Calculated properties

Q: What does r2SCAN give for rhombohedral Na3PdGa3O8 in R-3m?
A: The ΔHf is -1.77 eV per atom.

Task: estimate the rVV10 result for CdI2-type TiTe2.
Answer: a 3.833 angstrom and unit-cell parameter c 6.642 angstrom
In the lab, it shows a = 3.77, c = 6.49 Å (hexagonal).

Q: What does HSE06 give for orthorhombic InAl2P2Sb in Imm2?
A: The volume is 24.8 Å³ per atom.

Task: estimate the HSE06 result for the (0001) facet of hexagonal K3Bi in P63/mmc (thickness t = 16.3 Å).
Answer: calculated Eg 0.60 eV